Q: What does DFT-r2SCAN give for V14MoIr [P4/mmm] (remark: metallic, and in good metals electrons carry most of the heat)?
A: The longitudinal sound speed is 5.82 km/s, the transverse sound speed is 2.45 km/s, the mean sound speed is 2.77 km/s, the Debye temperature is 348 K and the minimum lattice thermal conductivity is 1.1 W/(m K).